Computed values

fergusonite LuNbO4 [C2/c]
functional: MACE-MPA-0 (machine-learned potential)
volume of the conventional unit cell: 291.7 Å³
number of atoms in the cell: 24

C₇H₁₃Cl₂N [P2₁2₁2₁, No. 19]
functional: r2SCAN+D3(BJ)
unit-cell volume: 844.7 Å³
number of atoms in the cell: 92

Na4Hf3F15 [R-3]
functional: r²SCAN
unit cell volume (hexagonal axes): 1576 Å³
number of formula units Z: 6

KCsH₂Br₄ [I422, No. 97]
functional: r2SCANh
cell volume V: 509.3 Å³
number of formula units Z: 2